DFT results

1. Na3Zn2RuO6 (C2/m): r2SCAN meta-GGA volume 10.8 Å³ per atom
2. Ca-Ti-Pt compound CaTiPt (P4/nmm): r2SCAN meta-GGA volume 22.7 Å³ per atom
3. Ta2NiRu5B2 (P4/mbm): r2SCAN meta-GGA volume 12.5 Å³ per atom
4. manganese cobalt germanide (MnCoGe) (P6₃mc): r2SCAN meta-GGA volume 12.9 Å³ per atom
5. magnesium zinc selenide (Mg₃ZnSe₄) (P4̄3m): GGA-PBEsol volume 25.2 Å³ per atom
6. Cu-Au-Zn compound Cu₆Au₃Zn (P2₁/m): r2SCAN meta-GGA volume 13.6 Å³ per atom
7. K₃RbN₄F₂ (Cm), under an applied pressure of 15 GPa: DFT-LDA volume 13.4 Å³ per atom
8. U3CrSb5 (P63/mcm): r2SCAN meta-GGA volume 25.6 Å³ per atom
9. Ta₃.₇₅V₁.₂₅Ge₃ (I4/mcm), disordered solid solution: r2SCAN meta-GGA volume 15.9 Å³ per atom
10. Ti-Ni-Zn-Al compound TiNi₂ZnAl₄ (I4/mmm): r2SCAN meta-GGA volume 13.5 Å³ per atom
11. TbSmO₂Br₂ (P4mm): r²SCAN+rVV10 volume 20.3 Å³ per atom
12. zirconium tantalum boride (ZrTaB₄) (P6/mmm): r2SCAN meta-GGA volume 9.7 Å³ per atom